DFT results

| Compound | Symmetry | Functional | Result |
|---|---|---|---|
| Ru12Al2Ga | I4/m | GGA-PBEsol | cell volume V 404.9 Å³; number of atoms in the cell 30 |
| cubic SrRuO₃ | - | PET-OMat-S (machine-learned potential) | volume of the unit cell 62.55 Å³; number of formula units Z 1 |
| CSi₂Ge₂ | Cm | r²SCAN | conventional cell volume (Z = 4) 335.1 Å³ |
| lithium manganese iodide LiMnI₃ | R3c | r2SCAN+U+rVV10 | volume of the conventional unit cell (hexagonal axes, 30 atoms) 922.8 Å³ |
| Sr2Cu | I4/mcm | r²SCAN | cell volume V 426.5 Å³; number of atoms in the cell 12 |
| delta-TaN | Fm-3m | GGA-PBEsol | cell volume V (8 atoms) 83.97 Å³ |
| SiS₂ | Fdd2 | HSE06+D3 | cell volume 1629 Å³; number of formula units Z 24 |
| Au-Ag-Cd compound Au₄Ag₂Cd₃ | C2/m | GGA-PBEsol | unit cell volume 317.7 Å³; number of formula units Z 2; volume per atom 17.65 Å³ |
| cerium osmium boride CeOs₃B₂ | P6/mmm | GGA-PBE | unit cell volume 81.54 Å³; number of formula units Z 1 |
| Ta-Nb-Ni compound Ta₄Nb₃Ni₆ | R3̄m | r²SCAN | unit cell volume (hexagonal axes) 556.1 Å³; number of atoms in the cell 39 |
| silver zinc titanium selenide Ag₂ZnTiSe₄ | C2 | GGA-PBEsol | conventional cell volume 387.7 Å³; number of formula units Z 2; volume per atom 24.23 Å³ |
| delta′-Ti2N | I41/amd | GGA-PBEsol | conventional cell volume (12 atoms) 148.1 Å³; volume per atom 12.34 Å³ |
| PdGe | P213 | PET-OMAD-S (machine-learned potential) | unit-cell volume (Z = 4) 122.3 Å³ |
| InGa3Sb2As2 | R3m | HSE | unit-cell volume (hexagonal axes, 24 atoms) 655.9 Å³; volume per atom 27.33 Å³ |
| AgAlGeO₄ | C2 | MACE-MPA-0 (machine-learned potential) | cell volume V (42 atoms) 631.8 Å³ |
| sodium oxide Na₂O₂ | P6̄2m | GGA-PBEsol | unit-cell volume (12 atoms) 148.2 Å³; volume per atom 12.35 Å³ |
| Th(SeO₃)₂ | P2₁/c | r²SCAN | unit cell volume 559.4 Å³; number of formula units Z 4 |
| CdTiNSb | P3m1 | GGA-PBE | unit-cell volume 93.51 Å³; number of formula units Z 1; volume per atom 23.38 Å³ |
| magnesium zinc fluoride Mg₃ZnF₈ | Immm | SevenNet-l3i5 (machine-learned potential) | volume of the conventional unit cell 277.0 Å³; number of atoms in the cell 24 |
| Ti2Pt2GaSb | I-42d | LDA | cell volume (24 atoms) 436.7 Å³ |
| K₂OsO₂(OH)₄ | I4/mmm | r²SCAN | unit cell volume (26 atoms) 277.2 Å³ |
| Sr-Ca-Mg compound Sr₄CaMg | C2/c | r²SCAN | unit cell volume (24 atoms) 1202 Å³; volume per atom 50.10 Å³ |
| barium calcium palladium oxide Ba₃CaPd₂O₆ | C2 | MACE-MPA-0 (machine-learned potential) | unit cell volume (24 atoms) 410.3 Å³; volume per atom 17.09 Å³ |
| scandium palladium germanide Sc₂PdGe₃ | P6₃/mmc | r²SCAN | cell volume V (Z = 4) 436.6 Å³ |
| Ti-Nb-Co compound TiNbCo₆ | P4/mmm | PET-OMat-S (machine-learned potential) | unit cell volume (Z = 1) 94.07 Å³ |
| Sn2GeSi3N8 | Pm | LDA | cell volume 170.3 Å³; number of formula units Z 1; volume per atom 12.16 Å³ |
| yttrium palladium zinc oxide Y₂PdZnO₆ | R3̄ | WC | volume of the unit cell (hexagonal axes, Z = 3) 347.7 Å³; volume per atom 11.59 Å³ |
| sodium vanadium nitride NaVN₂ | R3̄m | r²SCAN | unit cell volume (hexagonal axes, 12 atoms) 121.9 Å³ |
| zirconium telluride ZrTe | P6₃mc | PET-OMat-S (machine-learned potential) | unit-cell volume (Z = 2) 115.2 Å³ |
| WZ InAs | - | GGA-PBEsol | unit cell volume (Z = 2) 113.0 Å³ |
| BaMgPH | P4/nmm | PET-OMat-S (machine-learned potential) | conventional cell volume 179.6 Å³; number of atoms in the cell 8; volume per atom 22.44 Å³ |
| Ca2SeF2 | I4/mmm | r2SCAN+D3(BJ) | unit cell volume 171.8 Å³; number of atoms in the cell 10 |